{"formula": "Ca2RhPt3", "sg": "R-3m", "xc": "DFT-HSE06", "cell volume V (hexagonal axes, 18 atoms) [Å³]": 330.0}
{"formula": "WMo2C3", "sg": "#155", "xc": "DFT-r2SCAN", "cell volume V (hexagonal axes) [Å³]": 186.5, "number of atoms in the cell": 18}
{"formula": "HfCoGa", "sg": "#62", "xc": "DFT-PBE", "cell volume V (Z = 4) [Å³]": 185.2}
{"formula": "Zn3InBiSe6", "sg": "#146", "xc": "DFT-HSE06", "cell volume V (hexagonal axes) [Å³]": 903.8, "number of formula units Z": 3, "volume per atom [Å³]": 27.39}
{"formula": "Cs2NiIrO6", "sg": "#164", "xc": "r2SCAN+U", "cell volume V [Å³]": 176.2, "number of atoms in the cell": 10}
{"formula": "PrMgNi4H4", "sg": "#31", "xc": "DFT-r2SCAN", "cell volume V (Z = 2) [Å³]": 203.2, "volume per atom [Å³]": 10.16}
{"formula": "CaAl2O4", "sg": "#227", "xc": "DFT-r2SCAN", "cell volume V [Å³]": 602.0, "number of atoms in the cell": 56, "volume per atom [Å³]": 10.75}
{"formula": "AsBi4P", "sg": "Cm", "xc": "HSE06+D3(BJ)", "cell volume V [Å³]": 338.4, "number of formula units Z": 2}
{"formula": "GeSn3O4", "sg": "#99", "xc": "rVV10", "cell volume V [Å³]": 142.3, "number of formula units Z": 1, "volume per atom [Å³]": 17.78}
{"formula": "KO3", "sg": "#44", "xc": "DFT-HSE06", "cell volume V [Å³]": 153.4, "number of formula units Z": 2}
{"formula": "Ca2Al2Ge2Te", "sg": "P3m1", "xc": "r2SCANh", "cell volume V (7 atoms) [Å³]": 171.8, "volume per atom [Å³]": 24.55}
{"formula": "Ca2Cu2Ga3", "sg": "#12", "xc": "DFT-r2SCAN", "cell volume V [Å³]": 266.6, "number of atoms in the cell": 14, "volume per atom [Å³]": 19.04}
{"formula": "NaLiHfF6", "sg": "#149", "xc": "DFT-PBEsol", "cell volume V [Å³]": 110.8, "number of atoms in the cell": 9}
{"formula": "KBiO2", "sg": "#166", "xc": "DFT-PBE", "cell volume V (hexagonal axes, Z = 3) [Å³]": 216.2}
{"formula": "SbIn", "sg": "#12", "xc": "DFT-PBEsol", "cell volume V (4 atoms) [Å³]": 104.6, "volume per atom [Å³]": 26.15}
{"formula": "hexagonal Na3Bi", "sg": "#194", "xc": "DFT (LDA)", "cell volume V [Å³]": 230.2, "number of formula units Z": 2}
{"formula": "CsBiGeS4", "sg": "#14", "xc": "B3LYP", "cell volume V (28 atoms) [Å³]": 946.7, "volume per atom [Å³]": 33.81}
{"formula": "La4PtNi2Pd", "sg": "#25", "xc": "HISS", "cell volume V (8 atoms) [Å³]": 196.8}
{"formula": "PuO2", "sg": "#225", "xc": "DFT-r2SCAN", "cell volume V [Å³]": 157.8, "number of formula units Z": 4}
{"formula": "L12 ZrAl3", "sg": "Pm-3m", "xc": "r2SCAN+SOC", "cell volume V (4 atoms) [Å³]": 68.03}
{"formula": "Ge2Si", "sg": "#189", "xc": "DFT-HSE06", "cell volume V [Å³]": 262.6, "number of formula units Z": 4}
{"formula": "TlGaPAs", "sg": "Pmm2", "xc": "PET-OMat-S (machine-learned potential)", "cell volume V (4 atoms) [Å³]": 104.2, "volume per atom [Å³]": 26.06}
{"formula": "orthorhombic Pt3Si", "xc": "DFT-r2SCAN", "cell volume V [Å³]": 237.3, "number of atoms in the cell": 16, "volume per atom [Å³]": 14.83}
{"formula": "Ca2PdCu4Ga3", "sg": "P-4m2", "xc": "DFT-r2SCAN", "cell volume V [Å³]": 173.1, "number of formula units Z": 1}